Calculated properties

BaK2Te2 (P-3m1) | a learned potential, quasi-harmonic to first order, at constant pressure, on a structure that the potential relaxed and DFT didn't | heat capacity at constant pressure at 300 K by a learned potential: 125.0 J/(mol K)